Simulation summary

With DFT (r2SCAN), we obtain for NbFeCoSi in F-43m a bulk modulus of 234 GPa.
With DFT (r2SCAN), we obtain for YAgIn in P-6m2 a bulk modulus of 72 GPa.
With hybrid DFT (HSE06), we obtain for Y2LiSn in P4/mmm a bulk modulus of 52 GPa.
With hybrid DFT (HSE06), we obtain for TiRhSi in P63/mmc a bulk modulus of 210 GPa.
With DFT (r2SCAN), we obtain for BaGe4O9 in P-6c2 a bulk modulus of 117 GPa.
Calculations on Ba2Pd4AgGa3 in P-4m2 with DFT (r2SCAN) yield a bulk modulus of 77 GPa.
Calculations on PdSnSe4 in C2/m (started as P-1) with rev-vdW-DF2 yield a bulk modulus of 42 GPa.
With DFT (r2SCAN), we obtain for Y3NiGa2Al3 in P-62m a bulk modulus of 92 GPa.
Calculations on Pd6SiSb2 in P-62m with DFT (r2SCAN) yield a bulk modulus of 142 GPa.
Calculations on Ca8Bi5As in I-4 with r2SCAN+rVV10 yield a bulk modulus of 40 GPa.
With DFT-PBEsol, we obtain for scandium(III) chloride (ScCl3) in P63/m a bulk modulus of 11 GPa.
Calculations on BaAuZnIn in R3m with PET-OMAD-S (machine-learned potential) yield a bulk modulus of 45 GPa.